Calculated properties

- Mo<sub>5</sub>Nb<sub>2</sub> [I4/mmm], -0.8% uniaxial strain along [110]: SG4 density of states within about 0.2 eV of the Fermi level 0.538 states/eV per atom